First-principles data

compound & symmetry & functional & C46 [GPa] \\
\hline
Sr$_{3}$Pt$_{2}$In$_{3}$ & C2/m, no. 12 & r2SCAN & -1.3 \\
LaSc3Se6 & P21/m & r2SCAN & -3.3 \\